Within r2SCAN, TiCrCuS$_{4}$ (Imma) is found to have a cell volume (28 atoms) of 490.2 Å³. Cu$_{2}$CsS$_{2}$ (Pnnm) was studied in r²SCAN+rVV10, where its cell volume (10 atoms) equals 221.8 Å³.